DFT results

Ca8Te3SeF8 (C2/m) by r²SCAN (remark: doubtful) -> hole mass (harmonic mean over directions) 0.527 m_e
IrNaS2 (R3m) by r²SCAN -> hole mass (harmonic mean over directions) 1.000 m_e
LuLaS2F2 (C2/m) by r2SCAN-L -> hole mass (harmonic mean over directions) 0.604 m_e
hafnium(IV) silicate (I4_1/amd) by GGA-PBEsol -> hole mass (harmonic mean over directions) 2.336 m_e